Computed values

With r2SCAN meta-GGA, we obtain for Ti2VMn5B2 in P4/mbm, no. 127 a V_zz at the Ti nucleus of -1.43 ×10²¹ V/m², a η_Q(Ti) of 0.85, an abs(C_Q) for Ti of 8.55 MHz, a highest nuclear quadrupole resonance frequency of titanium of 1.69 MHz, a V_zz at the V nucleus of -2.01 ×10²¹ V/m² and a η_Q(V) of 0.00.
Calculations on K2RuCl4F2 in C2/m, no. 12 with r2SCAN meta-GGA yield a V_zz at the K nucleus of -1.08 ×10²¹ V/m², a η_Q(K) of 0.70, an abs(C_Q) for K of 1.57 MHz, a highest nuclear quadrupole resonance frequency of potassium of 0.849 MHz, a V_zz at the Ru nucleus of 15.6 ×10²¹ V/m² and a η_Q(Ru) of 0.01.
With r²SCAN+U, we obtain for K4SrNp3O12 in Im-3m, no. 229 a V_zz at the K nucleus of 1.27 ×10²¹ V/m², a η_Q(K) of 0.00, an abs(C_Q) for K of 1.85 MHz, a highest nuclear quadrupole resonance frequency of potassium of 0.926 MHz and a V_zz at the Sr nucleus of 0.00 ×10²¹ V/m².
With r2SCAN meta-GGA, we obtain for ZrRhIrPt in Pmmm, no. 47 a V_zz at the Zr nucleus of 1.34 ×10²¹ V/m², a η_Q(Zr) of 0.93, an abs(C_Q) for Zr of 5.72 MHz, a highest nuclear quadrupole resonance frequency of zirconium of 1.53 MHz, a V_zz at the Rh nucleus of -2.62 ×10²¹ V/m² and a η_Q(Rh) of 0.78.
Calculations on SrSb2B4O12 in C2/c, no. 15 with r2SCAN meta-GGA yield a V_zz at the Sr nucleus of 5.75 ×10²¹ V/m², a η_Q(Sr) of 0.18, an abs(C_Q) for Sr of 42.4 MHz and a highest nuclear quadrupole resonance frequency of strontium of 7.05 MHz.
With r2SCAN meta-GGA, we obtain for V6MnGe in Pm-3, no. 200 a V_zz at the V nucleus of -3.76 ×10²¹ V/m², a η_Q(V) of 0.45, an abs(C_Q) for V of 4.73 MHz, a highest nuclear quadrupole resonance frequency of vanadium of 0.992 MHz, a V_zz at the Mn nucleus of 0.00 ×10²¹ V/m² and a V_zz at the Ge nucleus of 0.00 ×10²¹ V/m².
With r2SCAN meta-GGA, we obtain for Zr4CuGa in P4/mcc, no. 124 a V_zz at the Zr nucleus of 6.21 ×10²¹ V/m², a η_Q(Zr) of 0.62, an abs(C_Q) for Zr of 26.4 MHz, a highest nuclear quadrupole resonance frequency of zirconium of 7.45 MHz, a V_zz at the Cu nucleus of 1.53 ×10²¹ V/m² and a η_Q(Cu) of 0.00.
With r²SCAN+rVV10, we obtain for NpSe2I12 in R-3m, no. 166 a V_zz at the Se nucleus of -19.5 ×10²¹ V/m² and a η_Q(Se) of 0.00.
With r2SCAN meta-GGA, we obtain for Mg8Ni in I4/mmm, no. 139 a V_zz at the Ni nucleus of -0.82 ×10²¹ V/m², a η_Q(Ni) of 0.00, an abs(C_Q) for Ni of 3.22 MHz and a highest nuclear quadrupole resonance frequency of nickel of 1.61 MHz.
Calculations on Mg3Ag4In2Ga2 in P-3m1, no. 164 with r2SCAN meta-GGA yield a V_zz at the In nucleus of 3.55 ×10²¹ V/m², a η_Q(In) of 0.00, an abs(C_Q) for In of 66.2 MHz, a highest nuclear quadrupole resonance frequency of indium of 11.0 MHz, a V_zz at the Ga nucleus of 3.67 ×10²¹ V/m² and a η_Q(Ga) of 0.00.
Calculations on LiTlPaCl6 in P-31c, no. 163 with r²SCAN+rVV10 yield a V_zz at the Cl nucleus of -2.87 ×10²¹ V/m², a η_Q(Cl) of 0.97, an abs(C_Q) for Cl of 5.66 MHz and a highest nuclear quadrupole resonance frequency of chlorine of 3.25 MHz.
With r2SCAN meta-GGA, we obtain for Sc3MgPt4 in P4/mmm, no. 123 a V_zz at the Mg nucleus of 0.07 ×10²¹ V/m², a η_Q(Mg) of 0.00, an abs(C_Q) for Mg of 0.356 MHz and a highest nuclear quadrupole resonance frequency of magnesium of 0.107 MHz.
Calculations on ScAgInSn in Pmmm with r2SCAN meta-GGA yield a V_zz at the In nucleus of 9.54 ×10²¹ V/m², a η_Q(In) of 0.77, an abs(C_Q) for In of 178 MHz, a highest nuclear quadrupole resonance frequency of indium of 28.2 MHz, a V_zz at the Sn nucleus of 21.5 ×10²¹ V/m² and a η_Q(Sn) of 0.28.
Calculations on Mg2Co5InB2 in P4/mbm, no. 127 with r2SCAN meta-GGA yield a V_zz at the Mg nucleus of 0.33 ×10²¹ V/m², a η_Q(Mg) of 0.53, an abs(C_Q) for Mg of 1.57 MHz, a highest nuclear quadrupole resonance frequency of magnesium of 0.448 MHz, a V_zz at the In nucleus of 3.97 ×10²¹ V/m² and a η_Q(In) of 0.00.
With r²SCAN+rVV10, we obtain for C10H8Br2CdI2N2 in P2_1/c, no. 14 a V_zz at the N nucleus of -7.01 ×10²¹ V/m², a η_Q(N) of 0.23, an abs(C_Q) for N of 3.46 MHz, a highest nuclear quadrupole resonance frequency of nitrogen of 2.80 MHz, a V_zz at the Cd nucleus of 4.41 ×10²¹ V/m² and a η_Q(Cd) of 0.98.
With r2SCAN meta-GGA, we obtain for Zr4SbAsP2 in P-6m2, no. 187 a V_zz at the Sb nucleus of -4.65 ×10²¹ V/m², a η_Q(Sb) of 0.00, an abs(C_Q) for Sb of 61.1 MHz, a highest nuclear quadrupole resonance frequency of antimony of 18.3 MHz, a V_zz at the As nucleus of -1.51 ×10²¹ V/m² and a η_Q(As) of 0.00.